Compound & Symmetry & Method & Calculated smallest direct gap [eV] & Median energy of the optical transitions [eV] \\
\hline
tellurium trioxide (TeO$_3$) & P-42$_1$c & TPSSh & 1.357 & 7.217 \\